Simulation summary

orthorhombic PuRuB₄ [Pbam, No. 55], 99Ru Mössbauer spectrum; DFT (r2SCAN); Ru IS vs. Ru metal -0.20 mm/s; Mössbauer quadrupole coupling of ruthenium 0.26 mm/s; V_zz(Ru) 3.42 ×10²¹ V/m²; (V_xx − V_yy)/V_zz at the Ru site 0.81
La3Si2O8Cl [C2/c]; DFT (r2SCAN); n(La 5d) per atom summed over filled states 1.1; centre of gravity of the occupied La 5d states with respect to the top of the valence band -2.32 eV; n(La 4f) per atom summed over filled states 0.2; centre of gravity of the occupied La 4f states with respect to the top of the valence band -1.41 eV; n(Si 3p) per atom summed over filled states 0.8; centre of gravity of the occupied Si 3p states with respect to the top of the valence band -3.43 eV
rhombohedral KNa₂PuBr₆ [R3, No. 146]; r2SCAN+rVV10 shifted to the HSE06 gap; absorption threshold for vertical transitions at α = 1 μm⁻¹ 5.36 eV; calculated absorption onset energy minus bandgap 1.83 eV; absorption threshold for vertical transitions at α = 10 μm⁻¹ 6.14 eV; α_dir(589 nm) 0.00 per μm; maximum theoretical PV efficiency for a 0.5-micrometer-thick absorber (direct absorption only) 0.1 %
monoclinic NaVMo₂O₈ [C2/m, No. 12]; r2SCAN+U; magnetization M 0.17 μ_B/atom
orthorhombic Y₂Ni₅Si₄ [Fmmm, No. 69]; DFT (r2SCAN); Y 4d partial density of states at the Fermi level per eV per Y atom 0.74; Ni 3d partial density of states at the Fermi level per eV per Ni atom 0.67; Si 3p partial density of states at the Fermi level per eV per Si atom 0.34
half-Heusler LiInGe; DFT (r2SCAN); DOS at E_F 0.001 per eV per atom
orthorhombic Cs₅BiO₄F₂ [Amm2, No. 38]; r2SCAN+rVV10; hull distance 39 meV/atom; cohesion energy 3.54 eV per atom; mass per unit volume 5.07 g/cc; SOC-corrected formation energy -1.879 eV per atom
orthorhombic BaPtAuAl₅ [Imm2, No. 44], (0 0 1) facet, terminated by a half layer of BaAl, with 2 Al and Au beneath; DFT (r2SCAN); vacuum work function 3.14 eV
rhombohedral GeAs₂Te₄ [R3̄m, No. 166]; r2SCAN+rVV10; hull distance 22 meV/atom; cohesion energy 2.89 eV per atom; mass per unit volume 6.32 g/cc; SOC-corrected formation energy 0.002 eV per atom [measured: density 6.26 g/cm³ (trigonal, X-ray density)]
monoclinic Ba₃Ca₂Si₂N₆ [C2/c, No. 15], substitutional C impurity at the N site (C_N), site 8f at 0.21 0.09 0.45; r2SCAN with HSE06 band edges; emission bandwidth at 300 K for electron capture by a center of charge 0 0.46 eV
monoclinic ScSbN [C2/m, No. 12], no spin; r2SCAN+rVV10; mass per unit volume 5.45 g/cc; cohesion energy 5.19 eV per atom; total DOS at the Fermi energy 0.198 per eV per atom
defect chalcopyrite cadmium thiogallate [I4̄, No. 82], electrons in the conduction band; HSE06 with spin–orbit coupling; Seebeck coefficient S at T = 300 K and doping concentration 1e+18 cm⁻³ -309 μV K⁻¹; Seebeck coefficient S at T = 300 K and doping concentration 1e+19 cm⁻³ -133 μV K⁻¹; Seebeck coefficient S at T = 300 K and doping concentration 1e+20 cm⁻³ -35 μV K⁻¹